Computed values

compound  space group  theory  result
CsTl2AgBr4  Cmcm  r2SCAN+rVV10 shifted to the HSE06 gap  n(0) 1.99; high-frequency dielectric constant 3.98; refractive index at 589 nm 2.07; optical birefringence (λ → ∞) 0.003; birefringence at a wavelength of 589 nm 0.006; Vd 17
Ra₂CuSi₂O₇  P4̄2₁m, no. 113  r2SCAN shifted to the HSE06 gap  n(0) 1.70; high-frequency dielectric constant 2.88; refractive index at 589 nm 1.72; optical birefringence (λ → ∞) 0.042; birefringence at a wavelength of 589 nm 0.055; Vd 37
SrCeAgSe₃  Cmcm, no. 63  r2SCAN+rVV10 shifted to the HSE06 gap  n(0) 2.38; high-frequency dielectric constant 5.66; refractive index at 589 nm 2.49; optical birefringence (λ → ∞) 0.038; birefringence at a wavelength of 589 nm 0.043; direct absorption edge (α = 1 μm⁻¹) 3.54 eV
SrCuInS3  P21/m  r2SCAN shifted to the HSE06 gap  n(0) 2.49; high-frequency dielectric constant 6.19; refractive index at 589 nm 2.70; optical birefringence (λ → ∞) 0.165; birefringence at a wavelength of 589 nm 0.344; direct absorption edge (α = 1 μm⁻¹) 2.10 eV